r2SCAN run on SrAu6In4 (P-6), (0001) surface, ending in SrAu3In over Au3In3 finished: work function = 3.9 eV
PBEsol run on (11-26)-oriented Zr3O surface (R-3c) finished: work function = 3.3 eV
r2SCAN run on (1 1 0)-oriented alpha-Sr2GeN2 surface, outermost layer Ge, subsurface Sr finished: work function = 2.7 eV
r2SCAN run on (10-11)-oriented Rh2Cr2C surface (R-3m), thickness t = 4.7 Å (remark: doubtful) finished: work function = 4.6 eV
r2SCAN run on Sc6GeTe5 (C2/m), (10-1) surface, ending in Sc over Sc4GeTe5 finished: work function = 3.4 eV
r2SCAN run on (0 0 1)-oriented V4CaO8 surface (Cm), outermost layer O, subsurface V, O, O and Ca finished: work function = 4.7 eV
r2SCAN run on (1 0 0)-oriented CoFe7 surface (P4/mmm), outermost layer 4 Fe, subsurface Fe3Co finished: work function = 4.9 eV
r2SCAN run on (3 1 1)-oriented monoclinic FeGe surface finished: work function = 4.4 eV
r2SCAN run on (10-10)-oriented GaNi2 surface (P6_3/mmc), outermost layer NiGa, subsurface 2 Ni finished: work function = 4.7 eV
r2SCAN run on (1 0 0)-oriented Heusler SnMnRh2 surface (Fm-3m), outermost layer MnSn, subsurface 2 Rh finished: work function = 4.2 eV
r²SCAN+SOC run on (1 0 0)-oriented RhLaMgSi2 surface (I-4m2), thickness t = 10.3 Å finished: work function = 3.7 eV
HSE06 run on (1 0 1)-oriented Mo4BSi surface (P4/mcc), thickness t = 9.2 Å finished: work function = 4.2 eV
r2SCAN run on (0 1 0)-oriented Bi2La3Te surface (Immm) finished: work function = 3.0 eV
r2SCAN run on (0 0 1)-oriented CrMo3 surface (P4/nmm) finished: work function = 4.0 eV
HSEsol run on MoTiSe4, As-for-Se substitution (As_Se) (next to 1 Mo and 2 Ti) in a sheet, dopant: As, 6.25% finished: work function = 5.5 eV
r2SCAN run on (1 0 3)-oriented Al3Co2Mn surface (P4/mmm), outermost layer Al3Co2Mn, subsurface Al3Co2Mn finished: work function = 4.7 eV
r2SCAN run on InZrSc, (100)-oriented film, slab thickness of about 8 Å finished: work function = 3.0 eV
r2SCAN run on (1 0 0)-oriented half-Heusler IrMnSb surface (F-43m), outermost layer a half layer of Ir, subsurface MnSb finished: work function = 4.5 eV
r2SCAN run on Mn5Ga2Si (I4/mmm), (116) surface finished: work function = 4.4 eV
r2SCAN run on MoSi (P4/nmm), (100) surface, ending in half a plane of MoSi over MoSi finished: work function = 4.3 eV
r2SCAN run on (0 1 3)-oriented Mg3Y2La3 surface (Immm), outermost layer Y, subsurface Mg finished: work function = 3.2 eV
r2SCAN run on Y5ScIn6 (Immm), (011) surface, ending in Y over In, Y and In finished: work function = 3.0 eV
LDA run on NiScC2, (100)-oriented film, ~8 Å thick, outermost Ni replaced by Cu (remark: doubtful) finished: work function = 4.0 eV
BEEF-vdW run on ZrPd2Sb (P63/mmc), (10-10) surface, 11.5 Å film finished: work function = 4.1 eV